Simulation summary

ordered Mg0.125Zn0.875Se (space group F-43m, No. 216), Ce incorporated on the Zn sublattice, 4b site (0.5, 0.5, 0.5), under growth conditions most favorable to the defect
functional: r2SCAN with HSE06 band edges
remark: further charges may be stable
defect formation energy of the +2 charge state for EF at the valence band edge: 0.22 eV
defect formation energy of the +1 charge state for EF at the valence band edge: 0.12 eV

Mg3Sc5MnSi6 (space group C2/m), far pair
functional: DFT (PBEsol)
density of states within about 0.4 eV of the Fermi energy: 0.483 states/eV per atom
spin polarization near EF: 0.47 %
total spin magnetic moment of the cell: 6.479 Bohr magnetons
maximum site-projected spin moment: 3.280 Bohr magnetons
pair association energy (negative favors association): -0.155 eV

Sr7GeN6 (space group Pbcn, No. 60)
functional: DFT (r2SCAN)
11 component of the elastic stiffness tensor in Voigt notation: 109 GPa
12 component of the elastic stiffness tensor in Voigt notation: 32.1 GPa
13 component of the elastic stiffness tensor in Voigt notation: 48.8 GPa
22 component of the elastic stiffness tensor in Voigt notation: 139 GPa
23 component of the elastic stiffness tensor in Voigt notation: 36.4 GPa
33 component of the elastic stiffness tensor in Voigt notation: 124 GPa

MnHP2O7 (manganese(III) hydrogen pyrophosphate) (space group P2_1/c, No. 14)
functional: r2SCAN+U
occupation n_2p per O atom: 5.0
mean energy of the filled oxygen 2p states measured from the valence band edge: -3.38 eV

ordered Ga0.25Al0.75N (space group Pmn2_1, No. 31), (110)-oriented surface, terminated by GaN over AlN, from the bulk band edges
functional: hybrid DFT (HSE06)
conduction band minimum below the vacuum level: 1.74 eV

Ba2CaB18 (space group P4/mmm)
functional: DFT (r2SCAN)
occupation n_5p per Ba atom: 5.9
occupied Ba 5p band center relative to the Fermi level: -12.31 eV
occupation n_2p per B atom: 2.5
occupied B 2p band center relative to the Fermi level: -4.20 eV

CrMo4Ti (space group C2/m, No. 12)
functional: DFT (r2SCAN)
dNN(Mo–Mo): 2.65 Å
Mo–Cr nearest-neighbor distance: 2.66 Å
Ti–Cr nearest-neighbor distance: 2.69 Å

Nb2Ti2ZrN5 (space group I4mm, No. 107), C incorporated on the N sublattice (next to 5 Ti and 1 Zr), 1 of 25 replaced
functional: DFT (r2SCAN)
density of states within about 0.4 eV of the Fermi energy: 0.378 states/eV per atom